formula	symmetry	case	method	remark	result
Ta5Ge3	I4/mcm	-	revPBE+D3	-	formation enthalpy -0.48 eV per atom
KNa2PS4	I-42m	-	DD-r2SCANH	-	calculated band gap 4.97 eV
GaAg4	I4/m	-	r2SCAN	-	CIELAB lightness L* 89; colour parameter a* 3; CIELAB b* 4; chroma (C*ab) 5
(110)-oriented Al8Cu2Co3 surface	Cmmm	13.1 Å film	r2SCAN+rVV10	-	average DOS within approximately ±0.2 eV of the Fermi level 0.403 states/eV per atom
amorphous Ni59P18Fe17Co6	-	-	r2SCAN	a learned potential made the glass; this method failed its lab check	lattice thermal conductivity κL at 300 K 0.88 W m⁻¹ K⁻¹
CrBiO3	R3c	-	r2SCAN+U	-	Cr-site μ_spin magnitude (incl. SOC) 2.40 μB
Sc3BiS6	Fdd2	-	r2SCAN+rVV10	-	net spin moment 0.00 μB per atom
Pt3Pd3B2	Cmcm	-	r2SCAN	-	CIELAB lightness L* 78; colour parameter a* 2; CIELAB b* 3; chroma (C*ab) 3